We ran r2SCAN+rVV10 on Y4SbAsTe2 [P2/m] and found that its PDOS(E_F) of yttrium 4d orbitals per eV per atom of Y is 0.67, its PDOS(E_F) of antimony 5s orbitals per eV per atom of Sb is 0.004, its PDOS(E_F) of antimony 5p orbitals per eV per atom of Sb is 0.085, its PDOS(E_F) of arsenic 4s orbitals per eV per atom of As is 0.006, its PDOS(E_F) of arsenic 4p orbitals per eV per atom of As is 0.061 and its PDOS(E_F) of tellurium 5s orbitals per eV per atom of Te is 0.004.
We ran PET-OMAD-S (machine-learned potential) on Zn2Hg2SnS5 [C222_1, #20] (remark: without LO-TO splitting) and found that its top zone-centre optical mode is 311 cm⁻¹.
When MoPdAgO5 [C2/c, #15] is calculated with DFT-r2SCAN, the Ag magnetic moment is 0.14 μB and the Pd magnetic moment is 0.31 μB.
When C18H10Cl2O2S2 [P-1, #2] (+0.75% strain applied along the [100] axis) is calculated with rVV10, the energy difference ΔE with respect to the unstrained lattice is 0.021 meV per atom and the longitudinal stress in uniaxial tension (+) or compression (−) is 0.080 GPa.